When NpPt₂Ge₂ (Cmce) is calculated with r2SCAN, the unit cell volume (40 atoms) is 756.4 Å³. When CsKLi₂Te₂ (P4mm) is calculated with vdW-DF2, the unit cell volume (6 atoms) is 212.2 Å³. When In₄SeS₃ (Pm) is calculated with LDA, the unit-cell volume is 182.9 Å³ and the number of formula units Z is 1. When Mg₂Sb₃(BF₄)₄F₉ (P3) is calculated with r2SCAN+rVV10, the unit cell volume (Z = 1) is 432.1 Å³ and the volume per atom is 12.71 Å³. We ran r2SCAN on Yb₂LuBiO₆ (P2₁/c) and found that its volume of the conventional unit cell is 283.2 Å³, its number of formula units Z is 2 and its volume per atom is 14.16 Å³. We ran LDA on rocksalt yttrium monotelluride and found that its unit cell volume (Z = 4) is 219.1 Å³. We ran SevenNet-0 (machine-learned potential) on CuScW2O8 (P2) and found that its conventional cell volume is 143.2 Å³, its number of atoms in the cell is 12 and its volume per atom is 11.93 Å³. When Y5Co2B6 (R-3m) is calculated with r2SCAN+rVV10, the unit cell volume (hexagonal axes, 39 atoms) is 583.8 Å³. We ran PBEsol on GeSi₂ (C2/m) and found that its unit cell volume is 251.8 Å³ and its number of atoms in the cell is 12. We ran r2SCAN+rVV10 on RhTaO₄ (I4₁md) and found that its volume of the unit cell (Z = 4) is 267.3 Å³. When Al₃VO₆ (R3̄) is calculated with r2SCAN+U, the volume of the conventional unit cell (hexagonal axes, Z = 6) is 534.6 Å³. When Ca₄Mg₄SnGe₃ (I4mm) is calculated with LDA, the volume of the conventional unit cell is 569.1 Å³ and the number of formula units Z is 2. We ran r2SCAN+D3(BJ) on ZrSnS₂Se₂ (C2/m) and found that its unit cell volume is 297.8 Å³ and its number of formula units Z is 2. When Sc₅Ge₂Te₂ (Cmce) is calculated with r2SCAN+rVV10, the volume of the conventional unit cell is 780.5 Å³, the number of atoms in the cell is 36 and the volume per atom is 21.68 Å³. When Hg₄SeTe₂S (P1) is calculated with SevenNet-l3i5+D3(BJ) (machine-learned potential), the cell volume is 245.0 Å³ and the number of formula units Z is 1. When GaAlNSb (R3m) is calculated with PBEsol, the unit cell volume (hexagonal axes) is 429.3 Å³ and the number of atoms in the cell is 24.